We ran r2SCAN+rVV10 on Mn1 Pd1 Te6 in R-3 and found that its density of states at the Fermi level with spin-orbit coupling is 0.49 per eV per atom.
In experiments on MgFe2O4 (Fd-3m), the ordered moment is 3.89 μB (spinel, for Fe, Fe3+ on tetrahedral A site, 14 mol% Mg on A sites, neutron diffraction) and the saturation magnetisation is 0.145 T (spinel, 293 K). We ran r²SCAN on spinel magnesium ferrite and found that its maximum local magnetic moment is 3.92 μB, its net magnetization is 0.00 T and its energy change from FM to the most stable non-FM ordering is -26 meV per magnetic atom.
We ran r2SCAN+rVV10 on Bi1 Ca1 Sn2 in P4/mmm and found that its zz component of the Ca electric-field-gradient tensor in its principal axis system is 0.59 ×10²¹ V/m², its EFG asymmetry (Ca) is 0.00, its absolute value of eQV_zz/h at the calcium nucleus is 0.583 MHz, its position of the highest-frequency peak in the calcium NQR spectrum is 0.125 MHz, its zz component of the Sn electric-field-gradient tensor in its principal axis system is 12.5 ×10²¹ V/m² and its EFG asymmetry (Sn) is 0.51.
We ran G0W0@r2SCAN (with r2SCAN's spin-orbit coupling added) on N2 O1 Zr2 in C2/m and found that its calculated direct bandgap Eg,dir (G0W0 with SOC) is 3.18 eV and its calculated difference between the direct and fundamental band gaps (G0W0+SOC) is 0.28 eV.
When Ga1 Rh1 V6 in Pm-3 is calculated with vdW-DF3-opt1 (remark: doubtful: it includes the strain energy of another functional's geometry), the formation enthalpy is -0.28 eV per atom.
When Lu1 Mn1 Si1 in Pnma is calculated with r²SCAN, the spin-spiral energy gain over the lowest collinear state is 0.0 meV per magnetic atom, the twist rate of the spin spiral is 0 ° per nm and the canting angle from collinear alignment of the spin spiral's closest spins that rotate relative to each other is 0.00 deg.
We ran GGA-PBEsol on Ag1 Ba2 Ca1 Sr1 in P4/mmm and found that its lowest zone-centre optic mode frequency (negative when imaginary) is 34.02 1/cm, its basal-plane resistivity due to electron-phonon scattering at 300 K is 43.87 μΩ cm, its phonon-limited electrical resistivity ρc at 300 K is 48.87 μΩ cm, its electron-phonon coupling constant λ is 0.202 and its mean free path of electrons at 300 K is 9.123 nm.
We ran r²SCAN on Mg6 Ni1(001) surface in P-1 (spin-restricted) and found that its surface formation energy is 0.82 J m⁻².
When Cl2 O6 S2 Zn1 in P-3 is calculated with r2SCAN+rVV10, the energy per unit area required to peel a layer from the bulk is 7.1 meV/Å², the energy of exfoliation is 13 meV/atom, the ionization potential of the 2D sheet is 7.84 eV and the χ (monolayer) is 2.97 eV.
We ran r²SCAN on O_{i} in C40 niobium disilicide and found that its binding energy of an extra oxygen atom to the host lattice is 0.40 eV, its ΔV_rel(O_i) is 9.1 Å^3 and its M_tot(host cell + one O atom) − M_tot(host cell) is 0.00 μB.
We ran r²SCAN on Ni2 Y1 Zn1 in P63/mmc and found that its CIELAB lightness L* is 81, its CIELAB a* is -3, its CIELAB b* (+ yellow, − blue) is 4 and its chroma C* is 5.
When Al1 O3 Sn1 in P-31m (T = 300 K) is calculated with r²SCAN, the frequency ω at which the normalized cumulative κL of 100 nm grains reaches 50% is 87 1/cm and the frequency ω at which the normalized cumulative κL of 100 nm grains reaches 90% is 327 1/cm.
When HfGa2-type TiAl2(118) surface is calculated with r²SCAN, the work function is 4.34 eV.
We ran r2SCAN, from the Fermi surface on Pd1 Sc1 in Pm-3m and found that its average plasma frequency ωp is 6.82 eV.
We ran r²SCAN on Al8 Ba1 Y3 in P3m1 and found that its electron-phonon resistivity at 300 K is 48.9 μΩ cm.
We ran GGA-PBEsol on Ag1 Cl4 Cu3 in I-42m and found that its lowest zone-centre optic mode frequency (negative when imaginary) is 17.18 1/cm.